Computed values

compound, space group, method, result
ErUPt₆, P4/mmm, r2SCAN+rVV10, E_form -1.03 eV/atom
KTbO₂, R3̄m, r2SCAN shifted to the HSE06 gap, refractive index n (λ → ∞) 1.81; high-frequency dielectric constant ε∞ 3.29; RI at 589 nm 1.84; long-wavelength Δn 0.077; birefringence at 589 nm 0.083; Abbe's number 41
KCe₂Br₈, P1̄, r2SCAN+U, magnetic moment per atom 0.09 μ_B/atom
La₃Ir₂Ga₉, Immm, r2SCAN meta-GGA, L* value 79; a* 0.00; b* 3; C* value in CIELAB color space 3